compound; space group; system; functional; result
(145̄0) rhombohedral Y₃InO₆ surface; R3̄, no. 148; terminated by O over YO, from the bulk band edges; r2SCAN; surface ionization potential 5.23 eV
orthorhombic Ba₂CaAlGe₂; Ibam, no. 72; -; r2SCAN; Curie-Weiss temperature θCW 132 K